DFT results

r²SCAN run on LaIn3O6 [P2_1/c] finished: total magnetic moment per formula unit = 0.00 μB
r²SCAN run on HfVGe [I4/mmm] finished: total magnetic moment per formula unit = 0.00 μB
r2SCANh run on La3FeO6 [Cmc21] (remark: the magnetic order is undecided) finished: total magnetic moment per formula unit = 5.0 μB
r2SCAN+U run on MnCrVO6 [P4_2nm] (remark: the magnetic order is undecided) finished: total magnetic moment per formula unit = 0.00 μB
r²SCAN run on AgVS2 [P-6m2] finished: total magnetic moment per formula unit = 0.00 μB
r2SCAN+U+rVV10 run on CrI2Cl [C2/m] finished: total magnetic moment per formula unit = 3.0 μB
r²SCAN run on TbMg6Ru [P4/mmm] (remark: 4f moments left out) finished: total magnetic moment per formula unit = 0.00 μB
r²SCAN run on Al2WO6 [Pnma] finished: total magnetic moment per formula unit = 0.00 μB
r²SCAN run on Sr3SnS [R-3c] finished: total magnetic moment per formula unit = 0.00 μB
r2SCAN+rVV10 run on Y2Ni2In [P4/mbm] finished: total magnetic moment per formula unit = 0.00 μB
r²SCAN run on Zr2V3Fe [R-3m] finished: total magnetic moment per formula unit = 1.07 μB
r²SCAN run on Pd2Ga [Pnma] finished: total magnetic moment per formula unit = 0.00 μB